First-principles data

[SevenNet-0 (machine-learned potential)] HfGeO4 (No. 115): unit-cell volume (Z = 1) = 65.12 Å³
[GFN1-xTB (tight binding)] B5N4Sb (No. 44): unit-cell volume = 158.6 Å³, number of atoms in the cell = 20
[DFT (r2SCAN)] BaSc4Fe2Sb2 (P4/mmm): unit-cell volume = 223.4 Å³, number of formula units Z = 1
[r2SCAN+rVV10] Cs2Li2GeCl6 (C2/m): unit-cell volume (22 atoms) = 629.2 Å³
[DFT (PBEsol)] Nb2MnRu (Fm-3m): unit-cell volume (Z = 4) = 235.4 Å³, volume per atom = 14.71 Å³
[r2SCAN+rVV10] PdAs2S4 (No. 143): unit-cell volume = 528.4 Å³, number of formula units Z = 3
[SevenNet-l3i5 (machine-learned potential)] Sr2NiPdIn2 (No. 31): unit-cell volume (12 atoms) = 298.2 Å³, volume per atom = 24.85 Å³
[DFT (r2SCAN)] MgIrGe (No. 62): unit-cell volume (12 atoms) = 195.8 Å³
[DFT (r2SCAN)] TaNb (No. 221): unit-cell volume = 36.39 Å³, number of formula units Z = 1, volume per atom = 18.19 Å³
[DFT (r2SCAN)] ScBa2TaO6 (No. 25): unit-cell volume = 141.1 Å³, number of formula units Z = 1, volume per atom = 14.11 Å³
[rVV10] HfSSe (No. 31): unit-cell volume = 295.6 Å³, number of atoms in the cell = 12
[DFT (PBEsol)] NaCl-type KBr: unit-cell volume (8 atoms) = 282.0 Å³, volume per atom = 35.25 Å³
[DFT (LDA)] KZr5Te10 (No. 2): unit-cell volume (Z = 1) = 559.4 Å³
[DFT (PBEsol)] AlB4P5 (No. 160): unit-cell volume (hexagonal axes) = 390.2 Å³, number of formula units Z = 3, volume per atom = 13.01 Å³
[DFT (r2SCAN)] cubic perovskite LaScO3 (Pm-3m): unit-cell volume (5 atoms) = 66.73 Å³
[DFT (r2SCAN)] ScTiTaO6 (No. 7): unit-cell volume = 402.5 Å³, number of formula units Z = 4, volume per atom = 11.18 Å³
[hybrid DFT (HSE06)] Pb8SSe7 (P-6m2): unit-cell volume = 568.6 Å³, number of formula units Z = 1
[DFT (r2SCAN)] SrLaPtAs2 (No. 12): unit-cell volume (20 atoms) = 504.4 Å³
[DFT (r2SCAN)] MnNi2As (No. 225): unit-cell volume = 196.3 Å³, number of formula units Z = 4
[MACE-MPA-0 (machine-learned potential)] Pd3Sb2 (No. 72): unit-cell volume (20 atoms) = 387.6 Å³
[DFT (r2SCAN)] NiGe6 (No. 164): unit-cell volume (Z = 10) = 1379 Å³
[DFT (PBE)] Rb2WCl6 (No. 225): unit-cell volume = 1061 Å³, number of atoms in the cell = 36, volume per atom = 29.48 Å³
[r2SCAN+rVV10] NaLiGa6Sn2P8 (P3m1): unit-cell volume = 385.6 Å³, number of formula units Z = 1
[DFT (PBEsol)] Au8CdInSb6 (Immm): unit-cell volume (32 atoms) = 714.8 Å³
[r2SCAN+rVV10] Fr5I3BrCl (No. 160): unit-cell volume (hexagonal axes, 30 atoms) = 1354 Å³
[DFT (r2SCAN)] LiMn2Ge (No. 225): unit-cell volume (16 atoms) = 223.5 Å³
[DFT (PBEsol)] SnTe2 (I4/mcm): unit-cell volume (Z = 4) = 365.5 Å³
[DFT (r2SCAN)] NaBiSiS4 (P21/c): unit-cell volume (28 atoms) = 682.6 Å³, volume per atom = 24.38 Å³
[DFT (LDA)] rock-salt KCl (Fm-3m): unit-cell volume = 223.5 Å³, number of formula units Z = 4
[DFT (r2SCAN)] Ti3N2H (R3m): unit-cell volume (hexagonal axes) = 344.5 Å³, number of atoms in the cell = 36, volume per atom = 9.570 Å³
[r2SCAN+U] CrAsO4 (Cmmm): unit-cell volume = 114.2 Å³, number of atoms in the cell = 12, volume per atom = 9.520 Å³
[hybrid DFT (HSE06)] CaHfF6 (Fm-3m): unit-cell volume (32 atoms) = 621.4 Å³